DFT results

CoBa₂O₄ (space group P2₁/c, no. 14) by PBE0 -> magnetic moment 0.00 μB per formula unit
SrAl6 (space group P42/mnm) by r2SCAN meta-GGA -> magnetic moment 0.00 μB per formula unit
La₄O₄SeS₂ (space group Amm2, no. 38) by r2SCAN meta-GGA -> magnetic moment 0.00 μB per formula unit
CrPd2Ni (space group I-4m2) by r2SCAN meta-GGA (remark: another spin order may be lower) -> magnetic moment 0.67 μB per formula unit
Na2SnAs2 (space group P-4m2) by r2SCAN+rVV10 -> magnetic moment 0.00 μB per formula unit
Pt₅NiFeMn (space group Immm, no. 71) by GGA-PBEsol (remark: another spin order may be lower) -> magnetic moment 9.14 μB per formula unit
BiLaSr₂O₆ (space group P2₁/c, no. 14) by HSE06 hybrid DFT -> magnetic moment 0.00 μB per formula unit
MnPt (space group Pmma) by HSE06 hybrid DFT -> magnetic moment 0.00 μB per formula unit